DFT results

Crystal	Space group	Case	Functional	Result
intermetallic CaMg2Ag2	I4/mmm	-1% biaxial strain in the (100) plane	DFT-r2SCAN	lowest optical phonon at the zone centre (negative if imaginary) 81.64 cm⁻¹
Al4As3P	P-4m2	-	GFN1-xTB (tight binding)	volume 22 Å³/atom
SrIn2N2	P63/mmc	holes	HSE06 with spin–orbit coupling	Seebeck coefficient at 900 K (doping 1e+18 per cm³) 614 μV/K; Seebeck coefficient at 900 K (doping 1e+19 per cm³) 421 μV/K; Seebeck coefficient at 900 K (doping 1e+20 per cm³) 228 μV/K
FIRb	I4/mmm	-	DFT-HSE06	calculated band gap 2.6 eV